With r2SCAN, we obtain for H1 Mo2 Nb10 Sb4 [P-4m2, #115] a volume of the conventional unit cell of 291.2 Å³ and a number of formula units Z of 1.
Calculations on ferroelectric LiNbO3 with optB86b-vdW yield a volume of the conventional unit cell (hexagonal axes, Z = 6) of 318.6 Å³ and a volume per atom of 10.62 Å³.
With PET-OMat-S (machine-learned potential), we obtain for the manganese boride Mn2B3 [P6_3/mmc, #194] a volume of the conventional unit cell of 80.07 Å³ and a number of formula units Z of 2.
With PBE, we obtain for the Tl-Bi compound TlBi2 [P6/mmm, #191] a volume of the conventional unit cell of 98.24 Å³ and a number of formula units Z of 1.
With r2SCAN, we obtain for the Sr-Pt-Au compound Sr3PtAu [P2_1/c, #14] a volume of the conventional unit cell (Z = 4) of 657.4 Å³.
Calculations on B3 Ca4 Li1 N6 [Im-3m, #229] with HSE06 yield a volume of the conventional unit cell (28 atoms) of 356.7 Å³.
Calculations on the ytterbium chloride YbCl2 [Pbca, #61] with SCAN yield a volume of the conventional unit cell (24 atoms) of 595.7 Å³.
Calculations on the magnesium cobalt oxide Mg2Co3O5 [Imm2, #44] with PBEsol yield a volume of the conventional unit cell of 226.9 Å³, a number of formula units Z of 2 and a volume per atom of 11.35 Å³.